Calculated properties

LaNi₁₀Si₂ in P4/nmm was studied in DFT (r2SCAN), where its La 5d PDOS at EF (states/eV/La atom) equals 0.15, its La 4f PDOS at EF (states/eV/La atom) equals 0.044, its Ni 3d PDOS at EF (states/eV/Ni atom) equals 0.62 and its Si 3p PDOS at EF (states/eV/Si atom) equals 0.20.
C₂₀H₁₅ClN₂O in P1̄ was studied in r²SCAN+rVV10, where its effective electron mass at 3° to the [101̄] direction equals 2.0 mₑ, its conduction-band effective mass at 13° to the b direction equals 13 mₑ and its effective electron mass at 17° to the [11̄1] direction equals 41 mₑ.
Within DFT (r2SCAN), V₄GeC₂S in P6̄m2 is found to have a magnetization M of 0.0 μ_B/atom.
tetragonal CdSiAs₂(110) on a tetragonal AgGaSe₂(110) substrate, fit 3 was studied in r²SCAN+rVV10 with dielectric-dependent hybrid r²SCAN band edges (remark: this method missed its lab check), where its valence band offset of CdSiAs₂ with respect to AgGaSe₂ equals 0.54 eV and its conduction band offset of CdSiAs₂ with respect to AgGaSe₂ equals 0.48 eV.
Within DFT (r2SCAN), Nb3C in Pmmn is found to have an elastic stiffness constant C44 of 83.9 GPa, an elastic stiffness constant C55 of 70.9 GPa and an elastic stiffness constant C66 of 95.7 GPa.
Within DFT (r2SCAN), SrSiP2 in I-42d is found to have a Fröhlich coupling constant α for electrons of 0.903, an Eb (electron polaron) of 25 meV, an effective mass of the electron polaron of 0.63 mₑ, a Frohlich coupling strength for holes of 0.788, an Eb (hole polaron) of 23 meV and a polaron mass for holes of 0.51 mₑ.
Within PBEsol+DMFT, LaNb₂Ir₂ in Fmmm is found to have a largest persistent d-electron local moment in the paramagnet of 0.073 μ_B, a largest equal-time local magnetic moment of any d shell of 1.723 μ_B and a mass enhancement factor of 1.050.
The V_O–Nb_Hf center in monoclinic HfO₂ was studied in PBE0, where its (+3/+2) CTL above the VBM equals 3.43 eV, its (+2/+1) CTL above the VBM equals 3.89 eV, its (+1/0) CTL above the VBM equals 4.26 eV, its (0/−1) CTL above the VBM equals 4.99 eV, its (−1/−2) CTL above the VBM equals 5.78 eV and its (−2/−3) CTL above the VBM equals 5.91 eV.